DFT results

r2SCAN+rVV10 predicts that K3LiU2Te6 [C2/m] has a calculated band-gap energy (incl. SOC) of 0.07 eV. r2SCAN predicts that intermetallic Hf2Fe [I4/mcm, tetragonal] has a calculated band-gap energy (incl. SOC) of 0.00 eV. r2SCANh predicts that Mg16Zn8TeSe15S8 [P1, triclinic] has a calculated band-gap energy (incl. SOC) of 3.52 eV, a density of 3.57 g/cm^3 and a formation energy with respect to competing phases of 38 meV/atom. r2SCAN predicts that zirconium ruthenium antimonide (Zr5RuSb2) [I4/mcm, tetragonal] has a calculated band-gap energy (incl. SOC) of 0.00 eV.